Simulation summary

We ran r2SCAN meta-GGA on Al2Ru3Sc2 [C2/m] and found that its unscreened Drude plasma energy is 2.14 eV, its smallest principal value of unscreened ħω_p is 1.76 eV, its lowest bulk plasmon energy is 16.17 eV, its solar energy absorption of an opaque layer is 44 %, its fraction of daylight transmitted by a 10-nm-thick film is 19 % and its hyperbolic window width is 0.00 eV. When Pd2Te [Pnma] is calculated with r2SCAN meta-GGA, the unscreened Drude plasma energy is 3.79 eV, the smallest principal value of unscreened ħω_p is 3.16 eV, the plasmonic figure of merit −ε′/ε″ at 633 nm is 0.37, the solar energy absorption of an opaque layer is 41 %, the fraction of daylight transmitted by a 10-nm-thick film is 35 % and the average interband ε₂ between 800 and 2500 nm is 38. When Hg2GeSe [Pmn21] is calculated with r2SCAN+rVV10, the unscreened Drude plasma energy is 3.98 eV, the smallest principal value of unscreened ħω_p is 3.05 eV, the lowest bulk plasmon energy is 13.14 eV, the solar energy absorption of an opaque layer is 46 %, the fraction of daylight transmitted by a 10-nm-thick film is 21 % and the hyperbolic window width is 0.00 eV. We ran r2SCAN meta-GGA on CuNbGe2 [P4/nmm] and found that its unscreened Drude plasma energy is 1.93 eV, its smallest principal value of unscreened ħω_p is 1.83 eV, its lowest bulk plasmon energy is 18.87 eV, its solar energy absorption of an opaque layer is 46 %, its fraction of daylight transmitted by a 10-nm-thick film is 15 % and its hyperbolic window width is 0.00 eV. We ran r2SCAN meta-GGA on FePt6Zn [P4/mmm] and found that its unscreened Drude plasma energy is 5.65 eV, its smallest principal value of unscreened ħω_p is 5.51 eV, its plasmonic figure of merit −ε′/ε″ at 633 nm is 0.37, its solar energy absorption of an opaque layer is 32 %, its fraction of daylight transmitted by a 10-nm-thick film is 14 % and its hyperbolic window width is 0.00 eV. We ran r2SCAN meta-GGA on ZrTiC2 [R-3m] and found that its unscreened Drude plasma energy is 3.58 eV, its smallest principal value of unscreened ħω_p is 3.51 eV, its lowest bulk plasmon energy is 16.54 eV, its solar energy absorption of an opaque layer is 50 %, its fraction of daylight transmitted by a 10-nm-thick film is 29 % and its hyperbolic window width is 0.00 eV. We ran r2SCAN meta-GGA on Pd3As2 [Ibam] and found that its unscreened Drude plasma energy is 4.57 eV, its smallest principal value of unscreened ħω_p is 4.12 eV, its lowest bulk plasmon energy is 16.97 eV, its plasmonic figure of merit −ε′/ε″ at 633 nm is 0.21, its solar energy absorption of an opaque layer is 37 % and its fraction of daylight transmitted by a 10-nm-thick film is 22 %. When ordered BaMg0.75Zn0.25 [P4/mmm] is calculated with r2SCAN meta-GGA, the unscreened Drude plasma energy is 3.75 eV, the smallest principal value of unscreened ħω_p is 3.42 eV, the lowest bulk plasmon energy is 7.82 eV, the plasmonic figure of merit −ε′/ε″ at 633 nm is 0.16, the solar energy absorption of an opaque layer is 41 % and the fraction of daylight transmitted by a 10-nm-thick film is 35 %.